Calculated properties

At the DFT (PBEsol) level, tetragonal LaSc4 (space group I4/mmm) (+2.4% uniaxial strain along [001]) shows a lowest optical phonon at the zone centre (negative if imaginary) of 58.09 cm⁻¹.